Calculated properties

## CrSnO4 (Cmmm)
DFT (r2SCAN) results
DOS at the Fermi level (SOC included): 0.16 per eV per atom